Formula  Space group  Functional  Average volume per atom [A^3/atom]
In3Se2  R-3m  r2SCAN+rVV10  26.4